crystal, symmetry, system, experimental value, method, remark, result
Ca₅MoN₅, No. 57, -, -, DFT-r2SCAN, -, Pugh ratio (K/G) 1.67; longitudinal sound velocity 6.87 km s⁻¹; vt 3.97 km s⁻¹; Debye-averaged speed of sound 4.40 km s⁻¹; θ_Debye 521 K; minimum lattice contribution to the thermal conductivity 1.3 W m⁻¹ K⁻¹
R-Nb₂O₅, -, +5.4% shear strain between [010] and [001], Nb2O5 (phase not stated): band gap = 3.4 eV (n-type), DFT-HSE06, -, calculated bandgap 3.70 eV
Cu2HgSnTe4, I-42m, -, -, r²SCAN+rVV10, -, αV/3 at room temperature 9.4 ppm/°C; linear thermal expansivity α averaged over the range 300–1000 K 9.8 ppm/°C; full-QHA average linear expansion coefficient α at room temperature 10.0 ppm/°C; electronic contribution to the CTE 0.1 ppm/°C; mode-averaged Grüneisen parameter ⟨γ⟩ at room temperature 1.07; (∂P/∂T)_V at room temperature 1.4 MPa/K
Li₂SmGdF₈, No. 82, -, -, DFT-r2SCAN, 4f levels left out, ΔE_hull 9 meV/atom; ρ_calc 5.25 g cm⁻³; net magnetic moment excluding Sm 4f moments 7 μB per formula unit